DFT results

r2SCAN run on monoclinic Li5IrO4 [C2/m] finished: SOC-corrected cohesive energy = 4.29 eV per atom
r2SCAN run on KLuW2O8 [C2/c] finished: SOC-corrected cohesive energy = 6.33 eV per atom